Computed values

According to r2SCAN+rVV10, Ag$_{2}$ZnGeTe$_{4}$ (space group I$\bar{4}$2m) has a volume of the unit cell (Z = 2) of 481.0 Å³.

At the SevenNet-l3i5 (machine-learned potential) level, Mn$_{3}$Co$_{4}$Ge (space group P4/mmm) (remark: doubtful: it relaxed to a cell whose proportions differ from the given one's by over 8%) shows a volume of the unit cell (8 atoms) of 92.98 Å³ and a volume per atom of 11.62 Å³.

At the HSE level, CdAg$_{2}$TiS$_{4}$ (space group I$\bar{4}$) shows a volume of the unit cell (Z = 2) of 377.8 Å³ and a volume per atom of 23.62 Å³.

At the GGA-PBEsol level, TaMo$_{3}$ (space group Immm) shows a volume of the unit cell (8 atoms) of 126.4 Å³ and a volume per atom of 15.80 Å³.

At the GGA-PBEsol level, Ta5Nb4 (space group Fmmm) shows a volume of the unit cell (Z = 4) of 633.9 Å³.

According to DFT-LDA, W$_{3}$Ge$_{2}$Si$_{4}$ (space group Cm) has a volume of the unit cell (18 atoms) of 245.2 Å³.

At the r2SCAN+SOC level, InGa6AlN8 (space group P-42m) shows a volume of the unit cell of 187.5 Å³, a number of formula units Z of 1 and a volume per atom of 11.72 Å³.

At the SevenNet-l3i5 (machine-learned potential) level, InGa$_{2}$AlO$_{6}$ (space group Cm) shows a volume of the unit cell of 229.2 Å³ and a number of formula units Z of 2.

At the r2SCAN+D3(BJ) level, Y$_{2}$ScGe$_{2}$ (space group P4/mbm) shows a volume of the unit cell of 225.6 Å³ and a number of atoms in the cell of 10.

According to AM05, MgCdCu4O6 (space group Pmm2) has a volume of the unit cell of 130.3 Å³ and a number of formula units Z of 1.

At the PET-OMAD-S (machine-learned potential) level, Hf$_{5}$ZrZn$_{2}$O$_{2}$ (space group Amm2) shows a volume of the unit cell of 318.7 Å³ and a number of formula units Z of 2.

According to GGA-PBEsol, Zr$_{4}$WSi$_{5}$ (space group R$\bar{3}$m) has a volume of the unit cell (hexagonal axes, 30 atoms) of 548.8 Å³ and a volume per atom of 18.29 Å³.

According to r2SCAN+rVV10, Fe$_{2}$Ni$_{2}$PdAs$_{4}$ (space group P4/mmm) has a volume of the unit cell of 133.5 Å³ and a number of formula units Z of 1.

According to MACE-MPA-0 (machine-learned potential), NaSbF$_{6}$ (space group Fm$\bar{3}$m) has a volume of the unit cell of 643.0 Å³ and a number of formula units Z of 4.

According to HSE, AgHg$_{2}$BSe$_{4}$ (space group I$\bar{4}$) has a volume of the unit cell of 385.3 Å³ and a number of formula units Z of 2.

At the HSEsol level, full-Heusler Ru$_{2}$HfSn shows a volume of the unit cell (16 atoms) of 254.6 Å³.

At the r2SCAN+U level, MnTcI$_{2}$Br$_{4}$ (space group P1) shows a volume of the unit cell of 267.8 Å³, a number of formula units Z of 1 and a volume per atom of 33.47 Å³.

At the vdW-DF3-opt1 level, Ti$_{4}$AlSn (space group P$\bar{6}$m2) shows a volume of the unit cell (Z = 1) of 102.4 Å³.

At the r²SCAN level, Cu$_{3}$BiTe$_{4}$ (space group C2/m) shows a volume of the unit cell (16 atoms) of 400.2 Å³.

At the PBE+U level, CaAg$_{2}$CrF$_{7}$ (space group Ima2) shows a volume of the unit cell (Z = 4) of 699.2 Å³.

According to GGA-PBEsol, Zr$_{2}$Nb$_{2}$CoIrSi$_{4}$ (space group C222) has a volume of the unit cell (Z = 2) of 318.4 Å³.

According to GGA-PBEsol, Ba$_{3}$Sc$_{4}$O$_{9}$ (space group R$\bar{3}$) has a volume of the unit cell (hexagonal axes) of 677.1 Å³, a number of atoms in the cell of 48 and a volume per atom of 14.11 Å³.

According to r²SCAN, CdSb$_{2}$O$_{4}$ (space group P4$_{2}$/mbc) has a volume of the unit cell (28 atoms) of 499.5 Å³.

At the r²SCAN level, ZnTa$_{2}$O$_{6}$ (space group Pbcn) shows a volume of the unit cell of 409.3 Å³ and a number of atoms in the cell of 36.